Computed values

Calculations on a (0001)-oriented ordered Hf₀.₇₅Ti₀.₂₅N surface in R3̄m (terminated by a half layer of Hf, with N, Hf and N beneath) with r2SCAN meta-GGA yield a surface energy of 2.86 J/m2.
Calculations on V6FePd in Pm-3 with r2SCAN meta-GGA yield a field gradient Vzz (V) of 2.73 ×10²¹ V/m², a field gradient's asymmetry (V) of 0.43, a quadrupole coupling size (V) of 3.43 MHz, a highest NQR line (V) of 0.720 MHz, a field gradient Vzz (Fe) of 0.00 ×10²¹ V/m² and a field gradient Vzz (Pd) of 0.00 ×10²¹ V/m².
Calculations on Ba₆Ag₅Sn in Immm with r2SCAN meta-GGA yield a unscreened plasma energy of free electrons of 2.75 eV, a least unscreened plasma energy over polarisations of 2.41 eV, a lowest plasmon of 6.49 eV, a sunlight absorbed by an opaque piece of 49 %, a daylight through a 10 nm film of 44 % and a width of hyperbolic range of 0.00 eV.
With r2SCAN with spin–orbit coupling, we obtain for Zr2Co3Al in P63/mmc an orbital moments (spins along b, Co) of 0.055 μB, an orbital moments (spins along c, Zr) of -0.005 μB and an orbital moments (spins along c, Co) of 0.056 μB.